CrB-type YSi (Cmcm) / DFT-r2SCAN / volume of the conventional unit cell: 173.8 Å³ / number of formula units Z: 4
GdRu₄Sn₃ (Im-3m) / DFT-r2SCAN / volume of the conventional unit cell (16 atoms): 273.9 Å³ / volume per atom: 17.12 Å³
Mg3PbO4 (I4mm) / SevenNet-l3i5+D3(BJ) (machine-learned potential) / volume of the conventional unit cell: 258.0 Å³ / number of formula units Z: 2
AlBr₂O₄(ClO₂) (C2) / DFT-r2SCAN / volume of the conventional unit cell: 357.8 Å³ / number of atoms in the cell: 20
orthorhombic CaCl2 (Pnnm) / DFT-r2SCAN / volume of the conventional unit cell (Z = 2): 168.5 Å³ / volume per atom: 28.09 Å³
Zr₂TiSi (I-4) / DFT-PBE / volume of the conventional unit cell: 617.3 Å³ / number of formula units Z: 8 / volume per atom: 19.29 Å³
alpha-FeP₄ / optB86b-vdW / volume of the conventional unit cell (Z = 6): 432.6 Å³
KVF₃ (I4/mcm) / r2SCAN+rVV10 / volume of the conventional unit cell: 275.6 Å³ / number of formula units Z: 4
hexagonal MnCoSi / DFT-r2SCAN / volume of the conventional unit cell (Z = 2): 69.60 Å³
AlInO3 (R3c) / DFT-PBEsol / volume of the conventional unit cell (hexagonal axes, 30 atoms): 305.6 Å³
zinc-blende GaBi / DFT-r2SCAN / volume of the conventional unit cell: 255.2 Å³ / number of formula units Z: 4
ZnN6 (C2) / PET-OMat-S (machine-learned potential) / volume of the conventional unit cell (Z = 4): 432.4 Å³ / volume per atom: 15.44 Å³
MgAuCd₂ (I4/mmm) / DFT-r2SCAN / volume of the conventional unit cell: 152.9 Å³ / number of atoms in the cell: 8
Sc₂Co (I4/mcm) / SevenNet-l3i5 (machine-learned potential) / volume of the conventional unit cell: 224.3 Å³ / number of formula units Z: 4 / volume per atom: 18.69 Å³
ScV5 (Cmmm) / PET-OMAD-S (machine-learned potential) / volume of the conventional unit cell (12 atoms): 170.9 Å³
AlB2-type YB₂ (P6/mmm) / DFT-r2SCAN / volume of the conventional unit cell: 36.45 Å³ / number of formula units Z: 1 / volume per atom: 12.15 Å³
Bi2Nb3S6 (P63/mcm) / DFT-r2SCAN / volume of the conventional unit cell (Z = 2): 502.9 Å³ / volume per atom: 22.86 Å³
Cu2Sb-type MnAlGe / PET-OMat-S (machine-learned potential) / volume of the conventional unit cell (6 atoms): 89.15 Å³
CsCl-type PbTe / PET-MAD-S 1.6 (machine-learned potential) / volume of the conventional unit cell: 63.71 Å³ / number of formula units Z: 1
CdZn₂S₃ (I-4m2) / DFT-PBE / volume of the conventional unit cell: 264.5 Å³ / number of atoms in the cell: 12
NiAgPd2Al2 (P3m1) / DFT-HSE06 / volume of the conventional unit cell (6 atoms): 85.12 Å³
InB4AsSb4 (R3m) / DFT-PBE / volume of the conventional unit cell (hexagonal axes): 625.7 Å³ / number of formula units Z: 3 / volume per atom: 20.86 Å³
ordered BeMg₀.₅Cd₀.₅Se₂ (I-4) / mBEEF / volume of the conventional unit cell (16 atoms): 347.5 Å³
Zn₃P₂S₈ (P-4n2) / DFT-PBEsol / volume of the conventional unit cell (Z = 2): 539.2 Å³
Ni2SiO5 (P-1) / DFT-HSE06 / volume of the conventional unit cell (32 atoms): 307.5 Å³ / volume per atom: 9.610 Å³
La₂ZnPdO₆ (P2₁/c) / DFT-r2SCAN / volume of the conventional unit cell: 249.4 Å³ / number of formula units Z: 2
TiTaNb₃Ru₅ (Pm) / DFT-r2SCAN / volume of the conventional unit cell (10 atoms): 154.9 Å³
CsAlSe₂ (C2/c) / DFT-r2SCAN / volume of the conventional unit cell (16 atoms): 557.0 Å³ / volume per atom: 34.81 Å³
Ti3Pt2Ga (P4/mmm) / DFT-PBEsol / volume of the conventional unit cell (6 atoms): 90.12 Å³
K₂NaAlH₆ (Fm-3m) / DFT-r2SCAN / volume of the conventional unit cell (40 atoms): 518.4 Å³
YAu₄In (Cmmm) / HSE03 / volume of the conventional unit cell: 237.4 Å³ / number of formula units Z: 2 / volume per atom: 19.79 Å³
K₃B₂V₃O₁₂ (P-62m) / PBE+U / volume of the conventional unit cell (Z = 1): 240.2 Å³